Calculated properties

We ran DFT-r2SCAN on BeHgSi2As4 (I-4) and found that its enthalpy of formation is -0.1 eV per atom.

When BaSnO2 (C2/c) is calculated with DFT-r2SCAN, the enthalpy of formation is -2.1 eV per atom.

When Al3ScB4O12 (C2) is calculated with DFT-r2SCAN, the enthalpy of formation is -3.0 eV per atom.

When lanthanum iridium phosphide (La5Ir19P12) (P-62m) is calculated with DFT-r2SCAN, the enthalpy of formation is -0.8 eV per atom.

When the Ni-Bi compound Ni3Bi4 (C2/m) is calculated with DFT-r2SCAN, the enthalpy of formation is 0.0 eV per atom.

We ran SevenNet-0 (machine-learned potential) on Hg2CuTi-type CoTi2Ge and found that its enthalpy of formation is -0.3 eV per atom.

We ran DFT-r2SCAN on K2MgMo3O8 (R3m) and found that its enthalpy of formation is -2.2 eV per atom.

When the Ti-Pd compound TiPd7 (I4/mmm) is calculated with vdW-DF2, the enthalpy of formation is -0.3 eV per atom.

We ran DFT-r2SCAN on Mg16Al13 (I-43m) and found that its enthalpy of formation is 0.0 eV per atom.

We ran r2SCAN+rVV10 on C8H8CuN10O4 (P21/c) and found that its enthalpy of formation is 0.0 eV per atom.

We ran r2SCAN+rVV10 on C6H15ClN4O2 (P1) and found that its enthalpy of formation is -0.4 eV per atom.

We ran r2SCAN+rVV10 on C4H6ClLiN2 (Pca21) and found that its enthalpy of formation is -0.3 eV per atom.

We ran DFT-r2SCAN on YMgRu (P21/c) and found that its enthalpy of formation is -0.2 eV per atom.

We ran r2SCAN+U on GdCu3Fe4O12 (Im-3) and found that its enthalpy of formation is -1.6 eV per atom.

We ran PET-OMat-S (machine-learned potential) on indium bismuth telluride (InBi2Te4) (R3m) (10% unlike-species pairs, R3m ordering) (remark: doubtful: it includes the strain energy of another functional's geometry) and found that its enthalpy of formation is -0.2 eV per atom.

When hafnium nickel silicide (HfNiSi) (Pnma) is calculated with DFT-r2SCAN, the enthalpy of formation is -0.9 eV per atom.

We ran DFT-HSE06 on Ga4CdSb4Se (R3m) and found that its enthalpy of formation is -0.3 eV per atom.

When K2Mn3H4P4O12 (R-3m) is calculated with r2SCAN+U, the enthalpy of formation is -2.0 eV per atom.

When MoPt (Pmma) is calculated with DFT-r2SCAN, the enthalpy of formation is -0.3 eV per atom.

We ran DFT-PBEsol on Ta2Nb3Pt (Cmmm) and found that its enthalpy of formation is -0.2 eV per atom.

When Gd7BiNb8O32 (C2) is calculated with DFT-r2SCAN, the enthalpy of formation is -3.3 eV per atom.

We ran DFT-r2SCAN on barium lanthanum indium sulfide (BaLa2In2S7) (Pbam) and found that its enthalpy of formation is -1.8 eV per atom.

When Zr2Pt2GaSb (I-42d) is calculated with DFT-PBEsol, the enthalpy of formation is -1.0 eV per atom.

We ran SevenNet-l3i5+D3(BJ) (machine-learned potential) on AgBi2O3F (P21/m) and found that its enthalpy of formation is -1.3 eV per atom.